At the r2SCAN+SOC level, HfZnNiAl (space group P63mc) shows a unit-cell volume (8 atoms) of 120.7 Å³.
At the EAM (force field) level, Ta3W (space group R-3m) shows a unit-cell volume (hexagonal axes) of 208.1 Å³, a number of formula units Z of 3 and a volume per atom of 17.34 Å³.
According to revTPSS, Rh2InGa (space group P4/mmm) has a unit-cell volume of 59.08 Å³ and a number of formula units Z of 1.
At the DFT (PBE) level, CdHgAsCl (space group R3m) shows a unit-cell volume (hexagonal axes) of 380.4 Å³ and a number of formula units Z of 3.
According to r2SCAN+rVV10, MoZn12 (space group Im-3) has a unit-cell volume of 388.0 Å³, a number of formula units Z of 2 and a volume per atom of 14.92 Å³.
At the PET-MAD-S 1.6 (machine-learned potential) level, ordered Cu3Sn0.5Si0.5 (space group Pmm2) shows a unit-cell volume of 102.9 Å³ and a number of atoms in the cell of 8.
According to MACE-MPA-0 (machine-learned potential), PtPd2IrSi4 (space group Pm) has a unit-cell volume of 118.9 Å³, a number of atoms in the cell of 8 and a volume per atom of 14.87 Å³.
At the DFT (PBEsol) level, HgZn3Se2Te2 (space group Pmm2) shows a unit-cell volume of 213.0 Å³, a number of formula units Z of 1 and a volume per atom of 26.63 Å³.
At the rev-vdW-DF2 level, γ-GeTe (space group Pnma) shows a unit-cell volume of 216.0 Å³ and a number of atoms in the cell of 8.
At the PBE+D3(BJ) level, ScB5N6 (space group R32) shows a unit-cell volume (hexagonal axes) of 338.6 Å³ and a number of formula units Z of 3.
According to DFT (r2SCAN), Ag3Sn5P6 (space group R3m) has a unit-cell volume (hexagonal axes, Z = 3) of 885.4 Å³ and a volume per atom of 21.08 Å³.
According to rev-vdW-DF2, NbPt3SSe7 (space group P3m1) has a unit-cell volume (12 atoms) of 253.4 Å³.
According to DFT (PBEsol), TaMoRuNi5 (space group Pmm2) has a unit-cell volume of 97.32 Å³ and a number of atoms in the cell of 8.
At the DFT (r2SCAN) level, ScHfZr14 (space group Amm2) shows a unit-cell volume of 745.3 Å³ and a number of formula units Z of 2.
According to SevenNet-0 (machine-learned potential), MgSnGe2N4 (space group Cm) has a unit-cell volume (Z = 2) of 224.7 Å³.
At the DFT (r2SCAN) level, RbAg3Sb2 (space group C2/m) shows a unit-cell volume (Z = 4) of 643.0 Å³.
At the DFT (r2SCAN) level, KFeO2 (space group R-3m) shows a unit-cell volume (hexagonal axes, 12 atoms) of 149.2 Å³.
According to r2SCAN+rVV10, Y4Nb3O12(AsO4) (space group P-4) has a unit-cell volume of 290.6 Å³ and a number of formula units Z of 1.
At the HSE06+D3 level, NOClF4 (space group I4cm) shows a unit-cell volume of 400.0 Å³, a number of atoms in the cell of 28 and a volume per atom of 14.29 Å³.
At the r2SCAN+U+rVV10 level, RbTl2TiI6 (space group P1) shows a unit-cell volume (Z = 1) of 435.5 Å³.
According to DFT (PBE), hexagonal LiO has a unit-cell volume of 66.35 Å³ and a number of atoms in the cell of 8.
According to DFT (r2SCAN), Fe2Co3Si (space group Cmmm) has a unit-cell volume of 133.9 Å³, a number of atoms in the cell of 12 and a volume per atom of 11.16 Å³.
According to BEEF-vdW, Nb7Ge (space group Pm-3) has a unit-cell volume of 143.2 Å³, a number of formula units Z of 1 and a volume per atom of 17.90 Å³.
At the r2SCAN+rVV10 level, SnClF (space group Pnma) shows a unit-cell volume (12 atoms) of 276.4 Å³ and a volume per atom of 23.03 Å³.
According to DFT (r2SCAN), ordered In0.8Al0.2P0.2As0.8 (space group Cm) has a unit-cell volume of 532.6 Å³, a number of atoms in the cell of 20 and a volume per atom of 26.63 Å³.
According to DFT (r2SCAN), Zn2Ge3O8 (space group C2/m) has a unit-cell volume of 269.1 Å³, a number of atoms in the cell of 26 and a volume per atom of 10.35 Å³.
According to PBE+D3(BJ), MoSeTe (space group P-3m1) has a unit-cell volume of 131.3 Å³ and a number of atoms in the cell of 6.
At the DFT (PBEsol) level, V9W4 (space group R-3m) shows a unit-cell volume (hexagonal axes, 39 atoms) of 540.6 Å³.
According to DFT (r2SCAN), Mg2HgTe3 (space group I-4m2) has a unit-cell volume (12 atoms) of 412.3 Å³.
At the DFT (r2SCAN) level, Li5CuS3 (space group P4/nmm) shows a unit-cell volume of 269.6 Å³ and a number of formula units Z of 2.
At the DFT (r2SCAN) level, Fe5Ni4 (space group C2/m) shows a unit-cell volume (18 atoms) of 203.6 Å³.
According to PBE+D3(BJ), alpha-quartz SiO2 (space group P3221) has a unit-cell volume of 110.8 Å³, a number of formula units Z of 3 and a volume per atom of 12.31 Å³.